Crystal; Space group; Functional; Remark; Net moment [μB/formula unit]
NaKMnF4; I4mm; vdW-DF; another spin order may be lower; 5.00
Sr3NiGe2O8; P-3m1; r²SCAN+U; -; 0.00